Calculations on LaFe4Si4 in I4/m, tetragonal with DFT-r2SCAN yield a unit-cell volume (Z = 2) of 269.8 Å³.
Calculations on dysprosium metaborate (DyB3O6) in C2/c, monoclinic with r2SCAN+rVV10 yield a cell volume (Z = 4) of 375.6 Å³.
Calculations on V3S2 in R32, rhombohedral with PET-OMat-S (machine-learned potential) yield a cell volume V (hexagonal axes, 15 atoms) of 215.7 Å³.
Calculations on Li3AlP2 in Ibam, orthorhombic with PET-OMAD-S (machine-learned potential) yield a unit cell volume (24 atoms) of 383.4 Å³ and a volume per atom of 15.98 Å³.
With DFT-PBEsol, we obtain for WTi2S6 in P-31m a unit-cell volume of 162.1 Å³ and a number of atoms in the cell of 9.
With vdW-DF3-opt1, we obtain for CaMgAsCl in R-3m, rhombohedral a unit cell volume (hexagonal axes) of 570.2 Å³ and a number of formula units Z of 6.
Calculations on CaIn2SrCl6 in R3, rhombohedral with DFT-HSE06 yield a conventional cell volume (hexagonal axes) of 985.0 Å³ and a number of formula units Z of 3.
With GFN1-xTB (tight binding), we obtain for Ga5P4As in Cm, monoclinic a volume of the conventional unit cell of 455.1 Å³, a number of formula units Z of 2 and a volume per atom of 22.76 Å³.
Calculations on Sn2SSe in Imma, orthorhombic with DFT-PBE yield a unit cell volume of 843.9 Å³ and a number of formula units Z of 8.
With DFT-HSE06, we obtain for Sr3ZnN2O in P4/mmm, tetragonal a cell volume of 129.6 Å³ and a number of atoms in the cell of 7.
With r2SCAN+SOC, we obtain for Ti2RhPtGa2 in P-6m2, hexagonal a cell volume V (Z = 1) of 88.89 Å³.
With DFT-PBE, we obtain for HgPbTe2 in P-4m2 a unit cell volume (Z = 1) of 170.7 Å³.
Calculations on phosphorus (P) in P-3m1, trigonal with rVV10 yield a unit cell volume (2 atoms) of 43.18 Å³ and a volume per atom of 21.59 Å³.
With DFT-PBEsol, we obtain for PbPtWO6 in P312, trigonal a unit-cell volume of 126.5 Å³ and a number of formula units Z of 1.
With MACE-MPA-0 (machine-learned potential), we obtain for TaVCN in Imm2 a unit cell volume of 81.79 Å³ and a number of formula units Z of 2.
With DFT-r2SCAN, we obtain for TiGaSn in Cmcm, orthorhombic a volume of the unit cell of 221.4 Å³ and a number of atoms in the cell of 12.